Simulation summary

compound; space group; method; result; expt.
Cs4BeSb2; R-3m, #166; r2SCAN+rVV10; "E above hull 4 meV/atom; cohesive energy 2.32 eV atom⁻¹; density 3.79 g/cm^3; formation energy per atom including spin-orbit coupling -0.526 eV atom⁻¹"; -
CsCu2Br2Cl; Cmcm, #63; r2SCAN+rVV10; "E above hull 21 meV/atom; cohesive energy 3.23 eV atom⁻¹; density 4.70 g/cm^3"; -
UTeCl9; P-1, #2; r2SCAN+rVV10; "E above hull 0.0 meV/atom; cohesive energy 3.31 eV atom⁻¹; density 3.55 g/cm^3; formation energy per atom including spin-orbit coupling -1.465 eV atom⁻¹"; -
In2PaNbO8; Cmmm, #65; DFT-r2SCAN; "E above hull 32 meV/atom; cohesive energy 6.09 eV atom⁻¹; density 7.13 g/cm^3; formation energy per atom including spin-orbit coupling -2.739 eV atom⁻¹"; -
hexagonal cesium cadmium bromide; -; r2SCAN+rVV10; "E above hull 0.0 meV/atom; cohesive energy 2.81 eV atom⁻¹; density 4.79 g/cm^3"; density 4.77 g/cm³ (hexagonal)
Ba2CeGaS5; Cmc21, #36; r2SCAN+rVV10; "E above hull 27 meV/atom; cohesive energy 5.06 eV atom⁻¹; density 4.42 g/cm^3"; -
C18H34MgN4O14; P-1; r2SCAN+rVV10; "E above hull 88 meV/atom; cohesive energy 4.59 eV atom⁻¹; density 1.49 g/cm^3"; -
Cs2AgLaBr6; Fm-3m; r2SCAN+rVV10; "E above hull 31 meV/atom; cohesive energy 3.62 eV atom⁻¹; density 4.44 g/cm^3"; -